First-principles data

Sn5ZnSe5Te in Pmm2
functional: LDA
unit cell volume (Z = 1): 309.4 Å³